With SevenNet-0+D3(BJ) (machine-learned potential), we obtain for trigonal GaAlAsSb (space group P3m1) a conventional cell volume of 307.9 Å³ and a number of formula units Z of 3.

With DFT (r2SCAN), we obtain for tetragonal Pt5Sn2 (space group P4/mmm) a unit-cell volume of 122.9 Å³ and a number of formula units Z of 1.

With PET-OMat-S (machine-learned potential), we obtain for Ga3PAsSb (space group P3m1) a unit cell volume of 149.0 Å³, a number of formula units Z of 1 and a volume per atom of 24.83 Å³.

With PET-OMAD-S (machine-learned potential), we obtain for hexagonal Zr5TaC2N4 (space group P-6m2) a unit-cell volume of 141.7 Å³ and a number of atoms in the cell of 12.

Calculations on Sc2Rh4ZnGe (space group R-3m) with DFT (PBEsol) yield a unit-cell volume (hexagonal axes) of 347.4 Å³ and a number of formula units Z of 3.

Calculations on GdB6 (space group Pm-3m) with DFT (LDA) yield a unit cell volume (Z = 1) of 66.57 Å³.

With MS-B86bl, we obtain for monoclinic Hf2TaV3C4 (space group C2) a volume of the unit cell of 249.9 Å³ and a number of atoms in the cell of 20.

Calculations on rhombohedral CdIn4Sb4S (space group R3m) with DFT (r2SCAN) yield a unit cell volume (hexagonal axes) of 1002 Å³ and a number of formula units Z of 3.

With DFT (PBE), we obtain for hexagonal germania (space group P6_322) a volume of the unit cell of 217.9 Å³, a number of formula units Z of 4 and a volume per atom of 18.15 Å³.

Calculations on tetragonal iron disilicide (space group P4/mmm) with DFT (r2SCAN) yield a cell volume of 36.67 Å³ and a number of atoms in the cell of 3.

With r2SCAN+rVV10, we obtain for KSrCu2Sb2 (space group P-3m1) a unit cell volume of 164.2 Å³ and a number of formula units Z of 1.

With r2SCAN0, we obtain for CsCaCl3 (space group I4/mcm) a unit-cell volume (Z = 4) of 632.4 Å³ and a volume per atom of 31.62 Å³.

Calculations on rhombohedral lithium metaborate (space group R-3m) with hybrid DFT (HSE06) yield a volume of the conventional unit cell (hexagonal axes) of 125.6 Å³ and a number of formula units Z of 3.

Calculations on ZnTiN2 (space group I-42d) with DFT (r2SCAN) yield a cell volume V (16 atoms) of 192.0 Å³.

With DFT (r2SCAN), we obtain for triclinic Sr4Ru4O11 (space group P1) a conventional cell volume (19 atoms) of 242.8 Å³.

With PET-MAD-S 1.6+D3(BJ) (machine-learned potential), we obtain for 2H-copper gallium oxide (space group P6_3/mmc) a conventional cell volume (Z = 2) of 86.29 Å³.